Simulation summary

- pyrochlore lutetium pyrogermanate (space group Fd3̄m): DFT-r2SCAN lowest zone-center optical phonon frequency (negative if imaginary) 52.00 1/cm, mean high-frequency relative permittivity 4.098, polarization-averaged long-wavelength refractive index 2.024, double refraction (ne − no) 0.000
- cubic calcium metasilicate perovskite (space group Pm3̄m): MACE-MPA-0+D3(BJ) (machine-learned potential) lowest zone-center optical phonon frequency (negative if imaginary) 238.8 1/cm
- BaAgInSn₂ (space group Imm2): DFT-PBEsol lowest zone-center optical phonon frequency (negative if imaginary) 38.36 1/cm, λe-ph 0.419, electronic mean free path ℓ at room temperature 7.994 nm
- Cd₃HgZn₃Te₇ (space group R3m): Stillinger-Weber (force field) lowest zone-center optical phonon frequency (negative if imaginary) 19.75 1/cm
- GeSi₃ (space group I4̄2d): DFT-r2SCAN lowest zone-center optical phonon frequency (negative if imaginary) 123.2 1/cm
- NiCuAl2 (space group Fm-3m): HSE12s lowest zone-center optical phonon frequency (negative if imaginary) 138.7 1/cm
- Ta₃W₂Mo (space group Cmm2): MACE-MPA-0 (machine-learned potential) lowest zone-center optical phonon frequency (negative if imaginary) 51.42 1/cm
- Sn₇Se₂Te₅ (space group C2/m), +4.5% shear strain between [100] and [010]: DFT-PBEsol lowest zone-center optical phonon frequency (negative if imaginary) -36.11 1/cm